Computed values

Formula & Space group & Method & Result \\
\hline
C6H6BrN5 & P21 & r2SCAN+SOC & valence spin splitting 15 meV; valence spin splitting coefficient α 0.12 eV Å; conduction spin splitting 0.00 meV \\
KNa$_2$O$_2$Rb & P-3m1, #164 & r2SCAN+SOC & valence spin splitting 0.00 meV; valence spin splitting coefficient α 0.00 eV Å; conduction spin splitting 0.00 meV; conduction spin splitting coefficient α 0.00 eV Å \\
B$_2$O$_6$S & Ibam, #72 & r2SCAN+SOC & valence spin splitting 0.00 meV; valence spin splitting coefficient α 0.00 eV Å; conduction spin splitting 0.00 meV; conduction spin splitting coefficient α 0.00 eV Å \\
Cs3Hg2F7 & I4/mmm & r2SCAN+SOC & valence spin splitting 0.00 meV; valence spin splitting coefficient α 0.00 eV Å; conduction spin splitting 0.00 meV; conduction spin splitting coefficient α 0.00 eV Å \\
AgS$_2$Y & I4$_1$md, #109 & r2SCAN+SOC & valence spin splitting 0.00 meV; conduction spin splitting 0.00 meV \\
SrV2O6 & P-31m & r2SCAN+SOC & valence spin splitting 0.00 meV; valence spin splitting coefficient α 0.00 eV Å; conduction spin splitting 0.00 meV; conduction spin splitting coefficient α 0.00 eV Å \\
Bi$_2$Br$_9$Cs$_2$Rb & P321, #150 & r2SCAN+SOC & valence spin splitting 21 meV; conduction spin splitting 7 meV; conduction spin splitting coefficient α 0.19 eV Å \\
AcILiN & R3m, #160 & r2SCAN+SOC & valence spin splitting 250 meV; valence spin splitting coefficient α 1.1 eV Å; conduction spin splitting 0.00 meV; conduction spin splitting coefficient α 0.08 eV Å \\